Task: estimate the r²SCAN+rVV10 result for YTaS<sub>4</sub> in C2/c.
Answer: C<sub>44</sub> 14.0 GPa, C<sub>55</sub> 29.0 GPa, C<sub>66</sub> 13.1 GPa, C<sub>15</sub> 1.1 GPa, C<sub>25</sub> 5.8 GPa and C<sub>35</sub> 6.8 GPa

Task: estimate the r²SCAN result for AuZn in I4<sub>1</sub>/amd.
Answer: C<sub>11</sub> 169 GPa, C<sub>12</sub> 145 GPa, C<sub>13</sub> 103 GPa, C<sub>33</sub> 191 GPa, C<sub>44</sub> 33.2 GPa and C<sub>66</sub> 64.3 GPa

Q: What does r²SCAN give for MnCuAu2 in Pmmn?
A: The C<sub>11</sub> is 210 GPa, the C<sub>12</sub> is 106 GPa, the C<sub>13</sub> is 93.3 GPa, the C<sub>22</sub> is 156 GPa, the C<sub>23</sub> is 131 GPa and the C<sub>33</sub> is 192 GPa.

Task: estimate the r²SCAN result for La2Cu3Au2 in C2/m.
Answer: C<sub>44</sub> 28.2 GPa, C<sub>55</sub> 17.7 GPa, C<sub>66</sub> 25.5 GPa, C<sub>15</sub> -4.0 GPa, C<sub>25</sub> 0.8 GPa and C<sub>35</sub> -7.9 GPa

Q: What does r²SCAN+rVV10 give for C<sub>9</sub>H<sub>8</sub>MnO<sub>6</sub> in P2<sub>1</sub>?
A: The C<sub>46</sub> is 2.0 GPa.

Task: estimate the r²SCAN+rVV10 result for AuAlTe2 in P42/m.
Answer: C<sub>16</sub> 1.3 GPa

Q: What does r²SCAN give for Ta<sub>2</sub>Ni<sub>3</sub>Ru<sub>3</sub> in Pmmm?
A: The C<sub>11</sub> is 397 GPa, the C<sub>12</sub> is 182 GPa, the C<sub>13</sub> is 236 GPa, the C<sub>22</sub> is 377 GPa, the C<sub>23</sub> is 211 GPa and the C<sub>33</sub> is 375 GPa.

Task: estimate the r²SCAN result for NaSn2(AsO4)3 in R-3c.
Answer: C<sub>11</sub> 185 GPa, C<sub>12</sub> 91.1 GPa, C<sub>13</sub> 67.1 GPa, C<sub>33</sub> 115 GPa, C<sub>44</sub> 50.9 GPa and C<sub>14</sub> -4.6 GPa

Task: estimate the r²SCAN result for LaY<sub>5</sub>P<sub>6</sub> in C2/m.
Answer: C<sub>11</sub> 163 GPa, C<sub>12</sub> 43.1 GPa, C<sub>13</sub> 54.5 GPa, C<sub>22</sub> 163 GPa, C<sub>23</sub> 54.8 GPa and C<sub>33</sub> 151 GPa

Task: estimate the r²SCAN result for Ca<sub>2</sub>Os<sub>2</sub>O<sub>7</sub> in C2.
Answer: C<sub>46</sub> 14.0 GPa

Task: estimate the r²SCAN result for BaSr<sub>2</sub>(PO<sub>4</sub>)<sub>2</sub> in R-3m.
Answer: C<sub>11</sub> 150 GPa, C<sub>12</sub> 61.1 GPa, C<sub>13</sub> 55.1 GPa, C<sub>33</sub> 174 GPa, C<sub>44</sub> 44.4 GPa and C<sub>14</sub> -15.0 GPa

Q: What does r²SCAN give for LaAu<sub>2</sub>In in Pmmn?
A: The C<sub>11</sub> is 125 GPa, the C<sub>12</sub> is 73.3 GPa, the C<sub>13</sub> is 74.4 GPa, the C<sub>22</sub> is 106 GPa, the C<sub>23</sub> is 58.8 GPa and the C<sub>33</sub> is 78.0 GPa.

Q: What does r²SCAN give for SrHfGe<sub>2</sub>O<sub>7</sub> in C2?
A: The C<sub>44</sub> is 70.4 GPa, the C<sub>55</sub> is 81.3 GPa, the C<sub>66</sub> is 50.0 GPa, the C<sub>15</sub> is -4.7 GPa, the C<sub>25</sub> is 41.9 GPa and the C<sub>35</sub> is 25.3 GPa.

Task: estimate the r²SCAN result for LaAgAl<sub>3</sub> in Cmcm.
Answer: C<sub>44</sub> 54.9 GPa, C<sub>55</sub> 52.3 GPa and C<sub>66</sub> 54.7 GPa

Task: estimate the r²SCAN result for Zr2Mo4Ga3C3 in C2/c.
Answer: C<sub>44</sub> 96.2 GPa, C<sub>55</sub> 98.6 GPa, C<sub>66</sub> 107 GPa, C<sub>15</sub> 2.3 GPa, C<sub>25</sub> -3.6 GPa and C<sub>35</sub> 1.7 GPa

Task: estimate the r²SCAN result for Ba<sub>3</sub>Ag<sub>4</sub>Al<sub>2</sub> in C2/m.
Answer: C<sub>44</sub> 9.9 GPa, C<sub>55</sub> 13.8 GPa, C<sub>66</sub> 7.8 GPa, C<sub>15</sub> -0.7 GPa, C<sub>25</sub> -5.2 GPa and C<sub>35</sub> 1.2 GPa

Q: What does r²SCAN give for Hf<sub>2</sub>TaC<sub>2</sub> in C2/c?
A: The C<sub>46</sub> is 28.5 GPa.

Q: What does r²SCAN give for Ca<sub>3</sub>Ag<sub>2</sub>Au<sub>4</sub> in C2/m?
A: The C<sub>44</sub> is 13.9 GPa, the C<sub>55</sub> is 24.9 GPa, the C<sub>66</sub> is 20.2 GPa, the C<sub>15</sub> is -11.1 GPa, the C<sub>25</sub> is -25.8 GPa and the C<sub>35</sub> is -12.4 GPa.

Task: estimate the r²SCAN result for Nb3W2Mo4 in P-3m1.
Answer: C<sub>11</sub> 388 GPa, C<sub>12</sub> 171 GPa, C<sub>13</sub> 197 GPa, C<sub>33</sub> 354 GPa, C<sub>44</sub> 129 GPa and C<sub>14</sub> 29.2 GPa

Q: What does r²SCAN give for Tl<sub>2</sub>CuAsO<sub>4</sub> in P2<sub>1</sub>?
A: The C<sub>44</sub> is 13.7 GPa, the C<sub>55</sub> is 9.5 GPa, the C<sub>66</sub> is 14.0 GPa, the C<sub>15</sub> is 5.8 GPa, the C<sub>25</sub> is -0.5 GPa and the C<sub>35</sub> is 4.8 GPa.

Task: estimate the r²SCAN+rVV10 result for Y<sub>8</sub>GeTe<sub>4</sub>S<sub>3</sub> in R-3m.
Answer: C<sub>11</sub> 138 GPa, C<sub>12</sub> 37.4 GPa, C<sub>13</sub> 54.4 GPa, C<sub>33</sub> 128 GPa, C<sub>44</sub> 62.9 GPa and C<sub>14</sub> -23.9 GPa

Q: What does r²SCAN+rVV10 give for HfNbSe<sub>4</sub> in C2/m?
A: The C<sub>44</sub> is 48.5 GPa, the C<sub>55</sub> is 32.0 GPa, the C<sub>66</sub> is 17.9 GPa, the C<sub>15</sub> is -7.9 GPa, the C<sub>25</sub> is -2.6 GPa and the C<sub>35</sub> is -29.9 GPa.

Q: What does r²SCAN give for ScFeIr in Imma?
A: The C<sub>44</sub> is 96.9 GPa, the C<sub>55</sub> is 91.2 GPa and the C<sub>66</sub> is 60.7 GPa.

Task: estimate the r²SCAN result for CrO(SeO<sub>4</sub>) in P-1.
Answer: C<sub>44</sub> 79.0 GPa, C<sub>55</sub> 82.6 GPa, C<sub>66</sub> 53.1 GPa, C<sub>14</sub> 15.6 GPa, C<sub>15</sub> 1.1 GPa and C<sub>16</sub> 40.3 GPa

Task: estimate the r²SCAN result for La<sub>3</sub>Ag<sub>3</sub>Zn<sub>8</sub> in Immm.
Answer: C<sub>44</sub> 33.1 GPa, C<sub>55</sub> 5.8 GPa and C<sub>66</sub> 40.3 GPa

Q: What does r²SCAN+rVV10 give for BaCuSiTe3 in Pc?
A: The C<sub>44</sub> is 20.6 GPa, the C<sub>55</sub> is 15.4 GPa, the C<sub>66</sub> is 15.0 GPa, the C<sub>15</sub> is -1.6 GPa, the C<sub>25</sub> is 1.4 GPa and the C<sub>35</sub> is -0.4 GPa.

Q: What does r²SCAN give for Nb<sub>2</sub>Co<sub>3</sub>Rh<sub>3</sub> in Pmmm?
A: The C<sub>44</sub> is 174 GPa, the C<sub>55</sub> is 148 GPa and the C<sub>66</sub> is 141 GPa.

Task: estimate the r²SCAN result for Sc<sub>3</sub>Ru<sub>3</sub>GaGe<sub>2</sub> in P-62m.
Answer: C<sub>11</sub> 279 GPa, C<sub>12</sub> 115 GPa, C<sub>13</sub> 109 GPa, C<sub>33</sub> 213 GPa and C<sub>44</sub> 104 GPa

Task: estimate the r²SCAN result for Sc<sub>3</sub>Ta<sub>2</sub>WC<sub>6</sub> in C2/m.
Answer: C<sub>44</sub> 198 GPa, C<sub>55</sub> 197 GPa, C<sub>66</sub> 202 GPa, C<sub>15</sub> -17.9 GPa, C<sub>25</sub> 18.1 GPa and C<sub>35</sub> 0.0 GPa

Q: What does r²SCAN give for ordered Zr<sub>0.75</sub>Ti<sub>0.25</sub>Si in Pm?
A: The C<sub>46</sub> is -2.0 GPa.

Q: What does r²SCAN give for TbCoGa5 in P4/mmm?
A: The C<sub>11</sub> is 194 GPa, the C<sub>12</sub> is 40.1 GPa, the C<sub>13</sub> is 54.8 GPa, the C<sub>33</sub> is 191 GPa, the C<sub>44</sub> is 58.4 GPa and the C<sub>66</sub> is 55.1 GPa.

Task: estimate the r²SCAN+rVV10 result for C13H16N2S in P-1.
Answer: C<sub>44</sub> 5.3 GPa, C<sub>55</sub> 6.4 GPa, C<sub>66</sub> 7.2 GPa, C<sub>14</sub> -0.6 GPa, C<sub>15</sub> 1.9 GPa and C<sub>16</sub> -1.8 GPa